Cu2AuSn (space group Ama2) by r²SCAN → absorption of a small sphere in water (400 to 700 nm) 17 μm²/μm³, absorption of a small sphere in water (700 to 1350 nm) 4.0 μm²/μm³